compound	space group	functional	result
CaAgAl6	P4/mmm	DFT-HSE06	computed band gap 0.00 eV
YMgCrS4	#74	DFT-HSE06	computed minimum direct band gap 2.55 eV